DFT results

| compound | space group | case | theory | remark | result |
|---|---|---|---|---|---|
| NaScBi₂O₆ | R3 | - | DFT (PBEsol) | - | softest optical mode frequency at q = 0 (negative if unstable) 113.2 cm^-1 |
| W₂Nb | Cmmm | - | DFT (r2SCAN) | - | ρ(300 K) 4.2 micro-ohm cm |
| Cs₄In₂S₅ | P-1 | - | r2SCAN+rVV10 | - | mean net atomic charge of Cs from Bader analysis 0.80 e; mean net atomic charge of In from Bader analysis 1.28 e; mean net atomic charge of S from Bader analysis -1.15 e |
| MgCoTe3 | C2/m | - | r2SCAN+rVV10 | - | average volume per atom 24.9 A^3/atom |
| LiSrCeS3 | Pnma | - | DFT (r2SCAN) | - | size of the Sr NMR quadrupolar coupling CQ 10.6 MHz; highest zero-field quadrupole resonance frequency of the Sr nuclei 1.76 MHz |
| HfThCl₈ | I-4m2 | - | DFT (PBEsol) | - | softest optical mode frequency at q = 0 (negative if unstable) 31.13 cm^-1 |
| LiP2 | P21/c | - | r2SCAN+SOC | - | spin splitting ΔEVB 0.00 meV; valence-band linear Rashba/Dresselhaus spin-splitting coefficient 0.00 eV Å; conduction-electron spin splitting 0.00 meV; spin-splitting parameter α of the conduction band 0.00 eV Å |
| AuCd-type MoIr | - | j: 0.0, double counting: fixed, bands: r2scan, kelvin: 600 | r2SCAN+DMFT at 600 K with J = 0 eV and a fixed double counting | - | share of the density of states projected onto magnetic ions at the poorer gap edge in dynamical mean-field theory (0 if there is no gap or a wide band sets it) 0.00 % |
| Nb₄SiC₂As | P-6m2 | - | DFT (r2SCAN) | - | formation energy -0.67 eV/atom |
| C₁₂H₈AgAsF₆N₄S | P-1 | - | r2SCAN+rVV10 | - | S 3p electron count per atom (filled states) 3.6; DOS-weighted average of E − E_VBM over occupied S 3p states -4.76 eV; F 2p electron count per atom (filled states) 5.4; DOS-weighted average of E − E_VBM over occupied F 2p states -5.53 eV |
| half-Heusler ZrRhSb | - | hole carriers | r2SCAN+SOC | The undoped crystal's own electrons and holes change the coefficient by 10 μV/K or more up to 10¹⁸ per cm³ at 900 K, and the second set's often at heavier doping and lower temperature too. Those values hang on the gap, and on giving electrons and holes the same relaxation time. HSE06 gives these bands a gap of 1.49 eV | peak thermoelectric power factor per relaxation time at 300 K for a thermopower magnitude of 100 μV/K or more 10 ×10¹⁰ W/(m K² s) |
| ZrTe | P-6m2 | (10-11) face | DFT (r2SCAN) | - | surface energy per unit area 1.10 J/m² |